Simulation summary

[PBEsol+DMFT] Au₆Mn₅ (Immm) (remark: not the ground state): long-time d-shell moment in the paramagnet (maximum over sites) = 3.902 μ_B, maximum instantaneous local moment of a d shell = 3.986 μ_B
[PBEsol+DMFT] PtCo3 (Pm-3m), -0.8% biaxial strain in the (110) plane: long-time d-shell moment in the paramagnet (maximum over sites) = 0.864 μ_B, maximum instantaneous local moment of a d shell = 1.655 μ_B, quasi-particle mass in units of the bare band mass = 2.280
[PBEsol+DMFT] Rh2Ni2AsP (P4mm), Ir substituting for Rh (next to 1 P), 1 in 8: long-time d-shell moment in the paramagnet (maximum over sites) = 0.050 μ_B, maximum instantaneous local moment of a d shell = 1.193 μ_B
[PBEsol+DMFT] Ca₃RuO₆ (R3̄): long-time d-shell moment in the paramagnet (maximum over sites) = 2.011 μ_B, maximum instantaneous local moment of a d shell = 2.419 μ_B
[PBEsol+DMFT] MnCr₂S₄ (P1̄), lattice fixed to that of MnCr₂Se₄: long-time d-shell moment in the paramagnet (maximum over sites) = 4.707 μ_B, maximum instantaneous local moment of a d shell = 4.740 μ_B
[PBEsol+DMFT] Mn₂As (F4̄3m), (110) surface plane, 9.7 Å thick film: long-time d-shell moment in the paramagnet (maximum over sites) = 3.224 μ_B, maximum instantaneous local moment of a d shell = 3.462 μ_B
[PBEsol+DMFT] Sc4IrNi2Zn (R-3m), -0.5% uniaxial strain along [1-100]: long-time d-shell moment in the paramagnet (maximum over sites) = 0.090 μ_B, maximum instantaneous local moment of a d shell = 1.016 μ_B, quasi-particle mass in units of the bare band mass = 1.144
[PBEsol+DMFT] HfO2 (P42/nmc), V substituting for Hf, 25% V: long-time d-shell moment in the paramagnet (maximum over sites) = 0.990 μ_B, maximum instantaneous local moment of a d shell = 1.546 μ_B